1. Ta<sub>2</sub>WCo<sub>9</sub> intermetallic (P4/mmm): r2SCAN meta-GGA volume-normalised absorption cross-section of a small spherical particle in water over 400–700 nm 6.4 μm²/μm³, volume-normalised absorption cross-section of a small spherical particle in water over 700–1350 nm 2.1 μm²/μm³
2. Mg<sub>2</sub>SnSiP<sub>4</sub> (I-4), substitutional O on the P site: r²SCAN with HSE06 band edges zero-phonon line for hole capture in charge state -1 1.28 eV, Franck–Condon relaxation energy on hole trapping by the -1 charge state 0.42 eV, mean phonon energy E<sub>ph</sub> for capture of a hole by the -1 charge state 29 meV, lower limit of the Huang-Rhys parameter for hole capture at q = -1 14.4, ΔE<sub>b</sub> (classical, nonradiative hole capture, q = -1) 0.45 eV, photoluminescence peak energy for radiative recombination of a valence-band hole with the defect in charge state -1 0.87 eV
3. TaNi3Si2 (C2/m): HISS DOS within ~0.4 eV of E<sub>F</sub> 0.347 states/eV per atom
4. Hf<sub>2</sub>(AsO<sub>4</sub>)<sub>2</sub>(SO<sub>4</sub>) (Cc): r2SCAN meta-GGA frequency ω of the strongest infrared-active mode 862 cm^-1, absolute infrared intensity of the most intense band 2042 km/mol, total infrared intensity 17105 km/mol, max. polar LO freq. 1227 cm^-1
5. AgVBr6 (R-3): r²SCAN+rVV10 E<sub>hull</sub> 40 meV per atom, cohesion energy 2.78 eV/atom, theoretical density 5.10 g/cm^3
6. RbMnSbCl<sub>6</sub> (P312): r²SCAN+U+rVV10 formation energy -1.48 eV/atom
7. Zr<sub>4</sub>CoAg intermetallic (P4/mcc): r2SCAN meta-GGA density of states at the Fermi energy 1.00 per eV per atom
8. Zn<sub>2</sub>Hg<sub>2</sub>SSe<sub>3</sub> (P3m1): MVS calculated band gap E<sub>g</sub> 1.30 eV
9. FePd<sub>8</sub>Ni<sub>2</sub> intermetallic (C2/m): HSE06 hybrid DFT calculated band gap E<sub>g</sub> 0.00 eV
10. vanadium gallium oxide VGaO<sub>3</sub> (Cmcm), (010) slab, thickness t = 12.1 Å: LDA+U (remark: not the ground state) net spin moment 0.40 μB/atom
11. Ag<sub>9</sub>Ge<sub>2</sub>O<sub>8</sub>I (C2/m): r2SCAN meta-GGA average Bader volume of Ag 19.2 Å3, average Bader volume of Ge 7.8 Å3, average Bader volume of O 13.0 Å3, average Bader volume of I 39.8 Å3
12. sodium beryllium arsenide NaBeAs (P6<sub>3</sub>/mmc), 300 K: r2SCAN meta-GGA lattice thermal conductivity 10 W/(m K), k<sub>L</sub> (no isotope scattering) 10 W/(m K), lattice thermal conductivity at a grain size of 100 nm 7.3 W/(m K), lattice component of thermal diffusivity 5.5 mm²/s, constant-volume heat capacity 1.88 MJ/(m³ K), anharmonic phonon linewidth as a percentage of phonon frequency (weighted by heat capacity) 1.2